{"compound": "wurtzite magnesia", "space_group": "P63mc", "system": "constrained to the ZnO lattice", "method": "GW (G0W0 from PBEsol)", "computed VBM–CBM gap [eV]": 5.96, "lab value": "unstrained MgO (phase not stated): band gap 7.8 eV (bulk value, approximate)"}